Computed values

Within r2SCAN+rVV10, AgLuTe$_{2}$ [#113] is found to have a volume of the conventional unit cell (8 atoms) of 224.4 Å³ and a volume per atom of 28.05 Å³.

Within DFT (r2SCAN), In$_{8}$Zn$_{3}$Ba$_{3}$ [#71] is found to have a volume of the unit cell (Z = 2) of 772.8 Å³.

Within DFT (r2SCAN), Sn$_{2}$Co$_{2}$Th [#129] is found to have a unit cell volume (10 atoms) of 199.3 Å³.

BiSb$_{3}$Te$_{6}$ [#8] was studied in PBE+D3, where its unit cell volume equals 668.2 Å³, its number of atoms in the cell equals 20 and its volume per atom equals 33.41 Å³.